Simulation summary

Within r2SCAN+rVV10, Ba4TaP4 (#137) is found to have a log moment slope with log volume of 1.06 and a hydrostatic bulk modulus of 43.8 GPa.

Within DFT-r2SCAN, Y5Co2 (C2/c) is found to have a log moment slope with log volume of 4.37 and a hydrostatic bulk modulus of 46.8 GPa.

Within DFT-r2SCAN, Co3Ga (#59) is found to have a log moment slope with log volume of 0.85 and a hydrostatic bulk modulus of 185 GPa.

Within r2SCAN+rVV10, AgMn2GeTe4 (#121) is found to have a log moment slope with log volume of 0.31 and a hydrostatic bulk modulus of 42.1 GPa.

LuCo3 (#166) was studied in DFT-r2SCAN, where its log moment slope with log volume equals 0.83 and its hydrostatic bulk modulus equals 135 GPa.

Within DFT-r2SCAN, VMnGaC (#164) is found to have a log moment slope with log volume of 0.73 and a hydrostatic bulk modulus of 174 GPa.

Within DFT-r2SCAN, Ba8MgIn2 (#12) is found to have a log moment slope with log volume of 3.74 and a hydrostatic bulk modulus of 12.0 GPa.

Sc2MnZnC (P4/mmm) was studied in DFT-r2SCAN, where its log moment slope with log volume equals 0.81 and its hydrostatic bulk modulus equals 106 GPa.

TmFe4Si2 (Pnnm) was studied in DFT-r2SCAN (remark: 4f moments left out), where its log moment slope with log volume equals 0.90 and its hydrostatic bulk modulus equals 138 GPa.

Within DFT-r2SCAN, Y3Ag (#123) is found to have a log moment slope with log volume of -0.40 and a hydrostatic bulk modulus of 50.3 GPa.

Within DFT-r2SCAN, Ti6VNi5 (P2/m) is found to have a log moment slope with log volume of 2.49 and a hydrostatic bulk modulus of 146 GPa.

Sr2MgIn (#63) was studied in DFT-r2SCAN, where its log moment slope with log volume equals -0.06 and its hydrostatic bulk modulus equals 27.1 GPa.